First-principles data

compound; space group; case; method; remark; result
Hf₃SSe₂Te₃; P3m1; -3% (0001) biaxial strain; rVV10; -; lowest q = 0 optical phonon frequency ν_opt (minus sign if imaginary) 17.98 cm-1
orthorhombic perovskite bismuth indate; Pna2₁; -; DFT-r2SCAN; -; "lowest q = 0 optical phonon frequency ν_opt (minus sign if imaginary) 62.69 cm-1; mean electronic dielectric constant ε∞ 5.437; directionally averaged long-wavelength refractive index 2.332"
Pb₂SnTe₄Zn; P2/m; -; DFT-PBEsol; -; lowest q = 0 optical phonon frequency ν_opt (minus sign if imaginary) -27.16 cm-1
L12 CrPd3; Pm-3m; +4.5% shear strain between [110] and [001]; SevenNet-0 (machine-learned potential); not the ground state; lowest q = 0 optical phonon frequency ν_opt (minus sign if imaginary) 61.13 cm-1
Na3H2F; Immm; -; DFT-r2SCAN; -; "lowest q = 0 optical phonon frequency ν_opt (minus sign if imaginary) 151.7 cm-1; mean electronic dielectric constant ε∞ 2.440; directionally averaged long-wavelength refractive index 1.562"
C₄SiTa₂Zr; P3m1; -; DFT-PBEsol; -; lowest q = 0 optical phonon frequency ν_opt (minus sign if imaginary) 61.13 cm-1
IrPt; Pmma; -; MACE-MPA-0 (machine-learned potential); -; lowest q = 0 optical phonon frequency ν_opt (minus sign if imaginary) 52.09 cm-1
Co₃RuSr₈; Pm3̄m; -; MACE-MPA-0 (machine-learned potential); -; lowest q = 0 optical phonon frequency ν_opt (minus sign if imaginary) -29.29 cm-1
Ag2CuAsS4; I-42m; -; DFT-r2SCAN; -; lowest q = 0 optical phonon frequency ν_opt (minus sign if imaginary) 41.96 cm-1
MgCuZn; I4mm; -; DFT-PBEsol; -; lowest q = 0 optical phonon frequency ν_opt (minus sign if imaginary) 163.6 cm-1
LiCa2AgBr6; R3; +4.5% uniaxial strain along [1-100], other dimensions held; DFT-r2SCAN; -; lowest q = 0 optical phonon frequency ν_opt (minus sign if imaginary) 36.77 cm-1
Ti4SnSiN2; P-6m2; -; PET-OMat-S (machine-learned potential); -; lowest q = 0 optical phonon frequency ν_opt (minus sign if imaginary) 98.70 cm-1
As3PSe6; Pm; -; rVV10; -; lowest q = 0 optical phonon frequency ν_opt (minus sign if imaginary) 52.57 cm-1
CaO₄Sr; C2; -; DFT (LDA); -; lowest q = 0 optical phonon frequency ν_opt (minus sign if imaginary) 138.7 cm-1
Ba₃Cl₂IP₃Sr₃; Cm; -1.2% (001) biaxial strain; DFT-r2SCAN; -; lowest q = 0 optical phonon frequency ν_opt (minus sign if imaginary) 60.17 cm-1
SrCu2SiS4; I-42m; +2.4% biaxial strain in the (001) plane; r2SCAN+D3(BJ)-ATM; -; "lowest q = 0 optical phonon frequency ν_opt (minus sign if imaginary) 43.06 cm-1; mean electronic dielectric constant ε∞ 6.431; directionally averaged long-wavelength refractive index 2.536"
AlAsGaSb; P3m1; -; DFT-PBEsol; -; lowest q = 0 optical phonon frequency ν_opt (minus sign if imaginary) 33.48 cm-1
L12 Pt3Sn; Pm-3m; -; DFT-PBEsol; -; lowest q = 0 optical phonon frequency ν_opt (minus sign if imaginary) 90.85 cm-1
BaHgGa2Al; I-4m2; -; PET-MAD-S 1.6 (machine-learned potential); -; lowest q = 0 optical phonon frequency ν_opt (minus sign if imaginary) 47.63 cm-1
AgAlHgTe₃; Cm; -; PET-OMat-S+D3(BJ) (machine-learned potential); -; lowest q = 0 optical phonon frequency ν_opt (minus sign if imaginary) 18.44 cm-1
AgAlHfPd; F4̄3m; pressure: 20 GPa; DFT-PBEsol; -; lowest q = 0 optical phonon frequency ν_opt (minus sign if imaginary) 132.9 cm-1
AlPdTe₄; C2/m; -; PET-OMAD-S (machine-learned potential); -; lowest q = 0 optical phonon frequency ν_opt (minus sign if imaginary) 49.71 cm-1
Al₄GeIr₅; P4/mmm; +2% uniaxial deformation along [110]; MACE-MPA-0 (machine-learned potential); -; lowest q = 0 optical phonon frequency ν_opt (minus sign if imaginary) 34.23 cm-1
As₃In₄P; P3m1; -; GFN1-xTB (tight binding); -; lowest q = 0 optical phonon frequency ν_opt (minus sign if imaginary) 17.94 cm-1
Cd₄S₆SeZn₃; R3m; pressure: 4 GPa; DFT-r2SCAN; -; lowest q = 0 optical phonon frequency ν_opt (minus sign if imaginary) 20.65 cm-1
C₂Si₂V₃W; P3m1; -; DFT-PBEsol; -; "lowest q = 0 optical phonon frequency ν_opt (minus sign if imaginary) 109.0 cm-1; phonon-limited basal-plane resistivity at room temperature 30.76 μΩ-cm; dimensionless electron–phonon coupling λel-ph 0.599; 300 K electron mean free path 3.822 nm"
I₆LuSb; C2; -; MACE-MPA-0+D3(BJ) (machine-learned potential); -; lowest q = 0 optical phonon frequency ν_opt (minus sign if imaginary) 33.72 cm-1
AuGa₆La; P4/mmm; -; DFT-HSE06; -; lowest q = 0 optical phonon frequency ν_opt (minus sign if imaginary) 46.93 cm-1
Co₂Ta; Fd3̄m; at the lattice parameters of PuCo₂; DFT-r2SCAN; doubtful; lowest q = 0 optical phonon frequency ν_opt (minus sign if imaginary) 92.08 cm-1
Be₃S₃Se₂Zn₂; R3m; -; DFT-PBEsol; -; "lowest q = 0 optical phonon frequency ν_opt (minus sign if imaginary) 46.53 cm-1; mean electronic dielectric constant ε∞ 6.097; directionally averaged long-wavelength refractive index 2.469; birefringence (ne − no) 0.028"
Fe3PtNi2; Cmmm; -; EAM (force field); -; lowest q = 0 optical phonon frequency ν_opt (minus sign if imaginary) 124.9 cm-1
IrTi₃Zr₂; R3̄m; -; DFT-r2SCAN; -; lowest q = 0 optical phonon frequency ν_opt (minus sign if imaginary) 103.6 cm-1